Calculated properties

rock salt CaSe was studied in PBE+SOC, where its volume of the conventional unit cell equals 212.5 Å³, its number of atoms in the cell equals 8 and its volume per atom equals 26.56 Å³.
Within SCAN, wurtzite GaP is found to have a unit cell volume (Z = 2) of 82.09 Å³.
Within PET-OMAD-S (machine-learned potential), CsRb4ICl4 [Imm2] is found to have a unit cell volume (20 atoms) of 779.1 Å³ and a volume per atom of 38.95 Å³.
ZnSn2SiO5 [P21] was studied in r2SCAN+rVV10, where its cell volume equals 279.2 Å³ and its number of formula units Z equals 2.
Within r2SCAN+rVV10, the yttrium copper antimonide Y2CuSb4 [P4/nmm] is found to have a cell volume V of 344.7 Å³ and a number of atoms in the cell of 14.
Within optB86b-vdW, RbCaSbI6 [P312] is found to have a cell volume V (9 atoms) of 413.7 Å³ and a volume per atom of 45.96 Å³.
Within DFT (PBEsol), the ruthenium germanide RuGe [C2/m] is found to have a unit cell volume (Z = 8) of 240.7 Å³.
Th5AsP4 [Immm] was studied in r2SCAN meta-GGA, where its volume of the unit cell equals 512.8 Å³ and its number of formula units Z equals 2.
TeSe [F-43m] was studied in DFT (PBEsol), where its unit cell volume (Z = 4) equals 289.4 Å³.
Nb3Pd intermetallic [Pm-3n] was studied in r2SCAN meta-GGA, where its unit cell volume (Z = 2) equals 138.6 Å³ and its volume per atom equals 17.32 Å³.
Within r2SCAN meta-GGA, Fe3Se2S4 [P21/c] is found to have a unit cell volume (18 atoms) of 260.6 Å³.
In2Al2AsP2Sb [Pm] was studied in PET-MAD-S 1.6 (machine-learned potential), where its cell volume V equals 206.1 Å³ and its number of formula units Z equals 1.
the potassium uranium titanium nitride K2UTiN4 [P2/m] was studied in r2SCAN meta-GGA, where its unit cell volume equals 119.1 Å³ and its number of formula units Z equals 1.
Within r2SCAN+rVV10, C17H8Br2O3 [C2/c] is found to have a unit cell volume (120 atoms) of 1361 Å³.
NaCl-type LiI was studied in PET-OMat-S (machine-learned potential), where its volume of the conventional unit cell (8 atoms) equals 217.8 Å³ and its volume per atom equals 27.22 Å³.
Within r2SCAN meta-GGA, CuAu2BiIn intermetallic [P3m1] is found to have a volume of the conventional unit cell of 105.5 Å³ and a number of formula units Z of 1.
the titanium zirconium oxide Ti2ZrO6 [P-3m1] was studied in DFT (PBEsol), where its unit cell volume equals 87.41 Å³ and its number of formula units Z equals 1.
Within r2SCAN meta-GGA, the copper aluminum tin sulfide CuAlSnS4 [Imma] is found to have a unit cell volume of 531.2 Å³ and a number of formula units Z of 4.
Within r2SCAN+rVV10, RbSCN [Cm] is found to have a volume of the unit cell of 184.2 Å³, a number of formula units Z of 2 and a volume per atom of 23.03 Å³.
GaO [Immm] was studied in PBEsol+D3, where its conventional cell volume (Z = 4) equals 107.9 Å³ and its volume per atom equals 13.48 Å³.
Within DFT (PBE), shandite-type Ni3Sn2S2 [R-3m] is found to have a conventional cell volume (hexagonal axes) of 361.3 Å³ and a number of formula units Z of 3.
Hg2ZnSeTe2 [P3m1] was studied in PET-OMat-S (machine-learned potential), where its unit-cell volume equals 194.5 Å³, its number of formula units Z equals 1 and its volume per atom equals 32.42 Å³.
Within r2SCAN meta-GGA, Ce(SeO3)2 [P21/c] is found to have a unit cell volume (Z = 4) of 534.2 Å³.
Within HSE06 hybrid DFT, Cu2HgPbS2Te2 [Fmm2] is found to have a volume of the conventional unit cell of 848.6 Å³ and a number of atoms in the cell of 32.